Computed values

Formula	Symmetry	Case	Functional	Remark	Electron effective mass [m0]	expt.
CdI2-type SiS2	P-3m1	-	r2SCAN+rVV10	-	0.39	-
ZnMgSeS	R3m	-	r2SCAN	-	0.19	-
AgCd2InSe4	I-42m	-	r2SCAN+rVV10	-	0.09	-
GaFe3Li4O8	R-3m	-	r2SCAN+U	-	3.20	-
In5Br4I	C2/m	-	PBEsol	doubtful	0.22	-
Ag2GeS2Te	Imm2	-	TASK	-	0.16	-
ScSbO3	C2/c	-	r2SCAN	-	0.74	-
AlIn4CuTe8	P-42m	-	PBEsol	-	0.28	-
TiO2	Pnma	-	r2SCAN	-	2.90	TiO2 (anatase, I41/amd): electron mass = 1 m_e (approximate)
Tl3PaBr7	Cm	-	r2SCAN+rVV10	-	31.00	-
Ta2SrRb2O7	I4/mmm	-	r2SCAN	-	0.48	-
scotlandite (PbSO3)	-	+2.4% shear strain between [010] and [100]	r2SCAN	-	0.70	-